DFT results

We ran DFT-r2SCAN on DyPdGe in Imm2 and found that its Fermi-level DOS projected onto Dy 5d orbitals (per eV per Dy atom) is 0.41, its Fermi-level DOS projected onto Pd 4d orbitals (per eV per Pd atom) is 0.21, its Fermi-level DOS projected onto Ge 4s orbitals (per eV per Ge atom) is 0.016 and its Fermi-level DOS projected onto Ge 4p orbitals (per eV per Ge atom) is 0.39.

We ran DFT-r2SCAN on Sr2Sc2O5 in Pbcm and found that its calculated density is 4.27 g/cm^3, its decomposition energy (negative if stable) is 31 meV/atom and its cohesive energy is 6.34 eV atom⁻¹.

When Y4RhCu3 in Pmm2 is calculated with DFT-r2SCAN, the spectral reflectance R(λ) at 450 nm is 48 %, the spectral reflectance R(λ) at 550 nm is 53 %, the spectral reflectance R(λ) at 633 nm is 58 % and the spectral reflectance R(λ) at 650 nm is 60 %.

When Sr6P3N in R-3 (at 300 K) is calculated with r2SCAN+rVV10, the phonon thermal conductivity is 2.4 W/mK, the lattice thermal conductivity without isotope scattering is 2.5 W/mK, the κph with boundary scattering for 100 nm grains is 1.6 W/mK, the lattice thermal diffusivity αL is 2.0 mm²/s, the constant-volume heat capacity is 1.25 MJ/(m³ K) and the anharmonic phonon linewidth as a percentage of phonon frequency (weighted by heat capacity) is 2.3.

We ran r2SCAN+DMFT at 600 K with a fixed double counting on monoclinic niobium(IV) telluride and found that its magnetic-ion PDOS normalized to the total DOS at the poorer DMFT gap edge (0 when the gap is absent or determined by a wide band) is 0.00 %.

We ran PET-OMat-S (machine-learned potential) on TiTaGe2Si2 in F222 and found that its lowest Γ-point phonon frequency excluding acoustic modes (imaginary reported as negative) is 111.4 cm^-1.

When Ti4FeZn3 in P4/mmm is calculated with DFT-r2SCAN, the Fermi-level DOS projected onto Ti 3d orbitals (per eV per Ti atom) is 0.52, the Fermi-level DOS projected onto Fe 3d orbitals (per eV per Fe atom) is 0.32 and the Fermi-level DOS projected onto Zn 3d orbitals (per eV per Zn atom) is 0.008.

When the (100) surface of GaVO4 in I-4 (on: cation, u: V 4) is calculated with r2SCAN+U with 4 eV on V (remark: with the H2O split), the energy change upon H2O adsorption on a metal or metalloid ion is -1.32 eV and the adsorption energy difference (H2O minus NH3) at a metal or metalloid cation site is 0.52 eV.

When LuPu2O6 in Immm is calculated with r2SCAN+U, the imaginary part of the interband dielectric function at 3 eV is 3.0 and the imaginary part of the interband dielectric function at 5 eV is 4.4.

When TaNi7As2 in I4/mmm is calculated with DFT-r2SCAN, the Fermi-level DOS projected onto Ta 5d orbitals (per eV per Ta atom) is 0.85, the Fermi-level DOS projected onto Ni 3d orbitals (per eV per Ni atom) is 0.44, the Fermi-level DOS projected onto As 4s orbitals (per eV per As atom) is 0.038 and the Fermi-level DOS projected onto As 4p orbitals (per eV per As atom) is 0.35.

We ran r2SCAN+U on Ni2Mn3Ti(PO4)6 in P1 and found that its total magnetic moment per atom is 0.19 μ_B/atom.

We ran DFT-r2SCAN on Ruddlesden-Popper Sr4Fe3O10 and found that its rigidity modulus is 86.4 GPa and its tensile modulus is 216 GPa.

When Sc2FeCuCo4C2 in I4/mmm (at 8 GPa) is calculated with vdW-DF3-opt1, the cell volume per atom is 10.6 Å^3/atom.

When Y6CuZn5 in Immm is calculated with DFT-r2SCAN, the ħω_p is 3.54 eV, the RMS Fermi velocity is 3.61 ×10⁵ m/s, the product of electrical resistivity ρ and carrier mean free path λ is 15.1 ×10⁻¹⁶ Ω m², the ħω_p,min is 3.52 eV, the maximum plasma energy ħω_p is 3.57 eV and the ρλ product along the best axis is 14.8 ×10⁻¹⁶ Ω m².

We ran r2SCAN and r2SCAN+U on Zn2Mo3O8 in P63mc (remark: signs depend on the cell's orientation) and found that its ionic Pockels coefficient r51 is 2.11 pm/V, its ionic Pockels coefficient r13 is 1.18 pm/V and its ionic Pockels coefficient r33 is 1.83 pm/V.

When Na2HfReO6 in I4/m is calculated with DFT-r2SCAN, the site-projected magnetic moment of Re is 0.15 μB.

When Pb6Cu2S7 in R-3 is calculated with DFT-HSE06, the computed minimum vertical gap between the valence and conduction bands is 1.35 eV.

We ran DFT-r2SCAN on TaWGe in P-62m and found that its Fermi-level DOS projected onto Ta 5d orbitals (per eV per Ta atom) is 0.28, its Fermi-level DOS projected onto W 5d orbitals (per eV per W atom) is 0.47, its Fermi-level DOS projected onto Ge 4s orbitals (per eV per Ge atom) is 0.008 and its Fermi-level DOS projected onto Ge 4p orbitals (per eV per Ge atom) is 0.063.

We ran DFT-HSE06 on a missing oxygen atom in BaHf(BO3)2 in R-3c (remark: further charges may be stable) and found that its ε(2+/0) − Ev is 3.73 eV, its Ec − ε(2+/0) is 2.87 eV, its acceptor ionization energy (0/-) is 5.48 eV, its Ec − ε(0/-) is 1.11 eV, its ε(-/2-) − Ev is 5.94 eV and its Ec − ε(-/2-) is 0.65 eV.

When the (100) surface of CaZn11 in I4_1/amd is calculated with DFT-r2SCAN, the surface energy σ is 1.12 J m⁻².

We ran r2SCAN+rVV10 on C10H13N3O in P-1 and found that its cell volume per atom is 8.5 Å^3/atom.

We ran r2SCAN+rVV10 on Sr4N2ICl in R-3m and found that its 2p-projected electron count per N site in the occupied bands is 4.9, its mean energy of the filled nitrogen 2p states measured from the valence band edge is -0.32 eV, its 5p-projected electron count per I site in the occupied bands is 5.7, its mean energy of the filled iodine 5p states measured from the valence band edge is -3.28 eV, its 3p-projected electron count per Cl site in the occupied bands is 5.7 and its mean energy of the filled chlorine 3p states measured from the valence band edge is -4.95 eV.

We ran DFT-r2SCAN on Mn3AsN in I4/mcm and found that its calculated density is 6.15 g/cm^3.

We ran HSE06 with spin–orbit coupling on AlP/In0.125Ga0.875As0.4375P0.5625 on AlP(001) and found that its CBO (In0.125Ga0.875As0.4375P0.5625 − AlP) is 0.552 eV, its VBO (AlP − In0.125Ga0.875As0.4375P0.5625) is -0.991 eV, its computed Eg(AlP) is 2.250 eV and its computed Eg(In0.125Ga0.875As0.4375P0.5625) is 1.810 eV.